Simulation summary

| Compound | Symmetry | Method | Result |
|---|---|---|---|
| Rb4Mo5O15(SeO3)2·2H2O | C2 | DFT (r2SCAN) | formation energy relative to the convex hull 1 meV atom⁻¹; cohesive energy 4.74 eV per atom; theoretical density 3.82 g/cm³ |
| La3Bi5O12 | I-43m, cubic | DFT (r2SCAN) | formation energy relative to the convex hull 0.0 meV atom⁻¹; cohesive energy 5.12 eV per atom; theoretical density 7.50 g/cm³; E_form (SOC) -2.154 eV per atom |